Calculated properties

r2SCAN gives Pb2(C2O4)Cl2 (space group C2/m) (remark: without LO-TO splitting) a highest Γ-point phonon frequency of 1650 cm-1.
SevenNet-0 (machine-learned potential) predicts that MgScNO (space group Pbcm) (remark: without LO-TO splitting) has a highest Γ-point phonon frequency of 605 cm-1.